Computed values

InBaCsTe₃ (Cmcm) by PBE → mass density 4.47 g/cm³, energy relative to competing phases 29 meV per atom, energy of cohesion 3.11 eV per atom
zinc-blende boron monoarsenide by PBEsol → Tr(κL)/3 at 300 K 1222 W m-1 K-1, isotopically pure lattice thermal conductivity κ_pure at 300 K, averaged over x, y and z 1405 W m-1 K-1 [expt.: thermal conductivity = 1300 W/(m K) (zincblende, single crystal, 298 K)]
TlFeCl4 (R3) by r²SCAN+U+rVV10 → mass density 4.45 g/cm³, energy relative to competing phases 44 meV per atom
MnLiNaO₂ (P4̄m2), start: HSE06 by G0W0 from HSE06 → Eg (G0W0/HSE06) 3.18 eV, minimum direct quasiparticle gap within a single spin channel (G_0W_0, HSE06 starting point) 3.35 eV, energy separation between spin-up and spin-down conduction band minima from one-shot GW on HSE06 0.00 eV, valence band edge spin splitting (HSE06+G0W0) 0.00 eV
Ga₅As₃Sb₂ (R3m), +1.2% biaxial strain in the (11-20) plane by r2SCAN → strain energy per atom 2.890 meV per atom, mean in-plane stress σ∥ (positive = tensile) 1.587 GPa
SnPt₅Si (P4/mmm) by r2SCAN → magnetic moment per atom 0.00 Bohr magnetons per atom
vanadium oxide dichloride (Imm2) by r²SCAN+U+rVV10 → heat of formation -1.76 eV per atom [expt.: VOCl2 (Immm): formation enthalpy = -703 kJ/mol (298 K)]
CuAlSn2P4 (I-4) by DD-r²SCANH with spin-orbit coupling → computed Eg 1.44 eV
Li2ClF (P4/mmm) by LDA (remark: doubtful: the cell and its end members may not have kept one structure) → ΔE_mix vs. Fm3̄m LiF and Fm3̄m LiCl 186.4 meV per atom
HfO2: monoclinic HfO2 with 2 N and 1 O added, structure 1a75b0 by r2SCAN → energy relative to the initial configuration -3.92 eV
Ir₂AgNi (P4/mmm) by LDA → heat of formation 0.40 eV per atom
MgPrGe (P4/nmm), (111) slab by r2SCAN → specific surface energy 0.85 J m-2
RhNaS₂ (R3̄m) by PBE → heat of formation -0.76 eV per atom
BaPb2As2 (P-3m1) by PET-MAD-S 1.6 (machine-learned potential) → lowest ω_opt(Γ) (< 0 if imaginary) 53.04 cm-1
ZrAs2 (P4/nmm), wavelength: 633, thickness: 10 by r²SCAN, from the optical spectrum → free-carrier plasma frequency ωp 5.25 eV
PtBiS (Imma) by r²SCAN, from the optical spectrum → free-carrier plasma frequency ωp 6.12 eV
4H polytype of SiC containing 10^18.35 Al dopant atoms/cm³ after growth at 1200 °C with anion share 0.9 by VASP (PBEsol with hybrid band edges) → base-10 logarithm of the hole concentration per cm³ 16.13, acceptor energy level 0.354 eV, log10 of the compensating charge density in cm⁻³ 14.51, chemical-potential supersaturation -0.0629 eV
MnLiSb (R3̄m) by r2SCAN → mass density 4.48 g/cm³, energy relative to competing phases 38 meV per atom, energy of cohesion 2.93 eV per atom
nickeline (nickel monoarsenide), at 15 GPa by PBEsol → lowest ω_opt(Γ) (< 0 if imaginary) 146.9 cm-1
MoTeO5 (C2) by HSE06 → computed Eg 3.35 eV
Ti2CuAl (I4/mmm) by r²SCAN+SOC → average DOS within approximately ±0.2 eV of the Fermi level 1.090 states/eV per atom, average Fermi velocity 3.222 10⁵ m/s
Cs2TiCl6 (Fm-3m), (111) surface, 17.6 Å film by PBEsol → conduction band minimum below the vacuum level 4.31 eV
TiZr₂C₃ (P3̄m1) by PBEsol → average DOS within approximately ±0.2 eV of the Fermi level 0.153 states/eV per atom, isotropically averaged Drude plasma energy 3.294 eV, c-axis Drude plasma frequency 3.433 eV, (ρλ)_avg over directions 28.95 10⁻¹⁶ Ω m², ab-plane ρ × λ 30.87 10⁻¹⁶ Ω m², c-axis resistivity scaling figure of merit (ρ0λ) 25.75 10⁻¹⁶ Ω m²
strontium diiodide (Pnma) by HSE06 → computed Eg 4.86 eV